VAu5 [Cmmm] | r2SCAN | density of states at the Fermi energy including spin-orbit interaction: 0.38 per eV per atom
ThCu4Al8 [I4/mmm] | r2SCAN | density of states at the Fermi energy including spin-orbit interaction: 0.36 per eV per atom